Computed values

Formula; Symmetry; Case; Functional; Result; observed
TiCoSb(110) [F-43m]/B(11-20) [R-3m] stack; -; -; r²SCAN+rVV10 with HSE06 band edges; "valence offset (film less substrate) -0.766 eV; conduction offset (film less substrate) -1.42 eV"; -
CaLa2Zn; Immm; -; N12; volume 31.0 Å³ per atom; -
chalcopyrite CuGaSe2; -; -; DFT (PBEsol); calculated band gap 0.12 eV; band gap 1.66 eV (chalcopyrite)
SrTiTeO6; P312; at 600 K; DFT (r2SCAN); "median free path (heat carriers) 12 nm; median speed (heat carriers) 2.9 km/s; median lifetime (heat carriers) 4.3 ps"; -